Simulation summary

Ba$_{2}$PoO$_{4}$ (space group #139) | a calculation of effective masses (r2SCAN on HSE06's structure, without spin-orbit coupling) | lowest hole effective mass in any crystal direction: 0.09 mₑ | energy separation to the next band at the valence band maximum: 2.66 eV | closest approach in energy of the next band to the lowest conduction band in the vicinity of the CBM: 0.48 eV | minimum energy spacing between the highest and second-highest valence bands near the band edge: 2.56 eV
D022-TiGa3 (space group I4/mmm), +1% biaxial strain in the (001) plane | DFT (PBEsol) | cell length a: 3.783 angstrom | cell parameter along the c axis: 8.632 angstrom | mass per unit volume: 6.911 g/cm³ | average nearest-neighbor distance: 2.675 angstrom | shortest center-to-vertex distance in the Ga coordination polyhedron: 2.675 angstrom | maximum distance from Ga to its first-shell neighbors: 2.870 angstrom [lab value: unstrained TiGa3 (TiAl3 type (DO22), I4/mmm): a = 3.79 Å]